First-principles data

With Ziman's formula (on r²SCAN's electron-phonon coupling, with PBEsol's spin-orbit correction), we obtain for Zr₄Th [I4/m, no. 87] a temperature coefficient of the phonon-limited resistivity at 300 K (r2SCAN, with any spin-orbit correction) of 0.347 % per K. With Ziman's formula (on r²SCAN's electron-phonon coupling, with PBEsol's spin-orbit correction), we obtain for Hg₂Li [I4/mmm, no. 139] a temperature coefficient of the phonon-limited resistivity at 300 K (r2SCAN, with any spin-orbit correction) of 0.342 % per K.